DFT results

| crystal | symmetry | theory | remark | result |
|---|---|---|---|---|
| Fe3Zn | Immm | WC | another spin order may be lower | magnetic moment 6.52 μB/formula unit |
| Ni6Be5Si4 | P-3m1 | PBEsol | - | magnetic moment per formula unit 0.00 μB |
| Mg2MnOsO6 | P2_1/c | r2SCAN | - | magnetic moment 0.00 μB/formula unit |
| MgAl2O4 | P4122 | r2SCAN+U | - | net magnetic moment 0.00 μB per formula unit |
| Cu2HgSiSe3S | Cm | r2SCAN+rVV10 | - | total spin moment 0.00 μB/formula unit |
| Zr2Fe7 | C2/m | PBEsol | - | magnetic moment 13.01 μB per formula unit |
| NaInSn2 | P212121 | r2SCAN | - | magnetic moment per formula unit 0.00 μB |
| PdAgAl4 | P4/mmm | r2SCAN | - | total moment μ_tot 0.00 μB per formula unit |
| SrIrPt | Imma | r2SCAN | - | net moment per formula unit 0.14 μB |
| Cs2Br3Cl6 | C2/c | r2SCAN+rVV10 | - | magnetic moment 1.00 μB/formula unit |
| NiMnTe3 | P3m1 | r2SCAN+rVV10 | - | magnetic moment per formula unit 0.08 μB |
| SrFeTeO6 | C2 | r2SCAN+U | the magnetic order is undecided | net moment 4.00 μB/formula unit |
| RbFeTe2 | Cccm | r2SCAN+rVV10 | - | total spin moment 0.00 μB/formula unit |
| Mg7Hg8GeSi16As32 | I-4 | r2SCANh | - | magnetic moment 0.00 μB/formula unit |
| TiW2Mo2C5 | P3m1 | PBEsol | another spin order may be lower | magnetic moment 0.57 μB per formula unit |
| δ-iron selenide | - | PW91 | other calculations of this phase find no net moment | net magnetic moment 2.34 μB per formula unit |